Ba6RhPtAu (space group P-31c) by r²SCAN -> electron population outside the atomic regions per formula unit 0.13
orthorhombic Sc3PdGa (space group Cmcm) by r²SCAN -> electron population outside the atomic regions per formula unit 0.25